DFT results

GaCuY (Pnma, orthorhombic) was studied in r²SCAN, where its elastic constant C11 equals 145 GPa, its elastic constant C12 equals 39.3 GPa, its elastic constant C13 equals 54.1 GPa, its elastic constant C22 equals 180 GPa, its elastic constant C23 equals 68.5 GPa and its elastic constant C33 equals 143 GPa.

The Mössbauer signal from 99Ru nuclei in Sr₃RuC₃N₃ (P6₃/m, hexagonal) was studied in r²SCAN, where its chemical isomer shift of Ru relative to ruthenium metal equals -0.07 mm/s, its eQV_zz(Ru) equals 1.87 mm/s, its V_zz(Ru) equals 24.1 ×10²¹ V/m² and its asymmetry parameter η of the Ru EFG tensor equals 0.00.

Within r²SCAN+rVV10, MgGaAlTe4 (I-4) (at 300 K) is found to have a lattice thermal conductivity along the a axis within a single 100 nm grain of 2.2 W/m·K, a b-axis lattice thermal conductivity of a single 100 nm grain of 2.2 W/m·K and a κ_L along c in a single 100 nm grain of 3.0 W/m·K.

Within r²SCAN, ZnHg₂O₃ (Cmc2₁, orthorhombic) is found to have an elastic constant C44 of 15.3 GPa, an elastic constant C55 of 12.3 GPa and an elastic constant C66 of 1.4 GPa.

InCd₃Ca₄ (I4/mmm, tetragonal) was studied in r²SCAN, where its first-neighbor distance r(Ca–Cd) equals 3.30 Å and its first-neighbor distance r(Ca–In) equals 3.31 Å.

Within r²SCAN, lithium gallate (LiGaO₂) (P4₁2₁2, tetragonal) is found to have a m_e* of 0.43 m0.

Mobile electrons in SnBeSb₂ (I-42d, tetragonal) was studied in HSE06 + spin-orbit coupling, where its maximum PF/τ at 300 K equals 6.7 ×10¹⁰ W/(m K² s), its maximum PF/τ at 600 K equals 26 ×10¹⁰ W/(m K² s) and its maximum PF/τ at 900 K equals 55 ×10¹⁰ W/(m K² s).

Cs2Ag2Cu2TaVTe8 (P2) was studied in r²SCAN, where its ε_elec from r2SCAN equals 6.11.

InSiAsO6 (P-31c) (temperature: 300) was studied in Boltzmann equation in r²SCAN, where its direction-averaged lattice contribution to the thermal conductivity at 300 K from Boltzmann transport theory at the r2SCAN level equals 20.24 W/m·K, its lowest directional κ_L at 300 K (r2SCAN) equals 17.0 W/m·K, its lattice thermal conductivity anisotropy ratio κ_max/κ_min at 300 K (BTE, r2SCAN) equals 1.29, its average relative linewidth ⟨Γ/ω⟩ at 300 K from the r2SCAN phonon Boltzmann equation equals 0.73 % and its off-diagonal fraction κ_OD/κ_L at 300 K (BTE, r2SCAN) equals 1.90 %.

C₂H₁₀N₂OS₃W (P2₁/c, monoclinic) was studied in r²SCAN+rVV10, where its E_above_hull equals 56 meV atom⁻¹, its cohesion energy equals 4.10 eV per atom, its ρ_calc equals 2.76 g cm⁻³ and its energy of formation including the spin-orbit interaction equals -0.472 eV per atom.

Al₄Ga₂CuY (P4/mmm, tetragonal) was studied in HSE (remark: doubtful: it includes the strain energy of another functional's geometry), where its ΔE_f equals -0.3 eV per atom.

Within r²SCAN, ZnPt₂Hf (Fm-3m, cubic) is found to have a partial DOS of Hf 5d states at E_F per eV and Hf atom of 0.62, a partial DOS of Pt 5d states at E_F per eV and Pt atom of 0.29 and a partial DOS of Zn 3d states at E_F per eV and Zn atom of 0.007.